Computed values

BEEF-vdW run on Ba3CaSi2O9 (space group No. 164) finished: N(E) within ~0.4 eV of EF = 0.638 states/eV per atom